Computed values

Formula	Space group	Functional	Result
ZnNiSr₂N	No. 123	DFT (r2SCAN)	unit cell volume 105.1 Å³; number of atoms in the cell 5
B2 HgMg	-	DFT (r2SCAN)	unit cell volume 41.08 Å³; number of formula units Z 1
LiRb₂Cs₃Sb₂	No. 166	SevenNet-0+D3(BJ) (machine-learned potential)	unit cell volume (hexagonal axes) 1061 Å³; number of formula units Z 3
PaNiP	P63/mmc	DFT (r2SCAN)	unit cell volume (Z = 2) 100.3 Å³
AlZnSc	No. 71	DFT (r2SCAN)	unit cell volume 212.6 Å³; number of atoms in the cell 12
Ga₄SbAs₂P	No. 111	DFT (LDA)	unit cell volume (8 atoms) 183.1 Å³; volume per atom 22.88 Å³
AlV	No. 63	DFT-PBEsol	unit cell volume 112.6 Å³; number of atoms in the cell 8
B2 TlCl	-	DFT (LDA)	unit cell volume 50.40 Å³; number of formula units Z 1
Co₃Nb₂MgSb₃	No. 44	DFT (r2SCAN)	unit cell volume 314.3 Å³; number of formula units Z 2; volume per atom 17.46 Å³
AlMo₄Si₃Ge₄	No. 44	r2SCAN+rVV10	unit cell volume (24 atoms) 342.5 Å³
Cd₄CsAs₃	No. 123	PET-OMAD-S (machine-learned potential)	unit cell volume (8 atoms) 214.3 Å³
Fe3CoB3	Cmcm	DFT (r2SCAN)	unit cell volume 241.1 Å³; number of formula units Z 4; volume per atom 8.610 Å³
Sc₅Sb₄S	No. 139	DFT (r2SCAN)	unit cell volume 479.4 Å³; number of formula units Z 2
RhMoV₂	No. 63	DFT (r2SCAN)	unit cell volume 222.4 Å³; number of formula units Z 4
RhVAs	No. 189	DFT (r2SCAN)	unit cell volume (9 atoms) 132.5 Å³
Al2PAs	P3m1	DFT-PBE	unit cell volume (4 atoms) 88.89 Å³; volume per atom 22.22 Å³
ZnAgCaBa	No. 38	DFT (r2SCAN)	unit cell volume (Z = 2) 255.2 Å³
Mg₂Cd₃Te₅	No. 44	DFT-PBEsol	unit cell volume 676.7 Å³; number of formula units Z 2
Sr3CdC4N8	R-3m	DFT-PBEsol	unit cell volume (hexagonal axes) 760.6 Å³; number of formula units Z 3
CaAg8Zn4	I4/mmm	DFT-PBEsol	unit cell volume 439.1 Å³; number of formula units Z 2; volume per atom 16.89 Å³
IrMnGe	No. 129	DFT (r2SCAN)	unit cell volume (6 atoms) 96.48 Å³
In₂Li₂SiSe₆	No. 9	RPBE	unit cell volume (44 atoms) 1243 Å³; volume per atom 28.24 Å³
In₂MgP₂	No. 194	AM05	unit cell volume 228.7 Å³; number of atoms in the cell 10; volume per atom 22.87 Å³
Zn₂Mg₅O₇	No. 12	DFT (r2SCAN)	unit cell volume 263.7 Å³; number of atoms in the cell 28